Calculations on a Cu-on-Ge antisite in BaCu<sub>6</sub>Ge<sub>2</sub>S<sub>8</sub> (space group Pbcm) (site 4c at 0.01 0.25 0, in the growth that favours it most) with r²SCAN with HSE06 band edges yield an E<sub>form</sub> at the VBM (q = -3) of 4.83 eV.
Calculations on N replacing Te in Ba<sub>4</sub>In<sub>2</sub>Te<sub>2</sub>Se<sub>5</sub> (space group P4/mbm) (in the growth that favours it most) with r²SCAN+rVV10 with HSE06 band edges yield an E<sub>form</sub> at the VBM (q = +1) of 3.37 eV, an E<sub>form</sub> at the VBM (q = 0) of 3.61 eV and an E<sub>form</sub> at the VBM (q = -1) of 4.78 eV.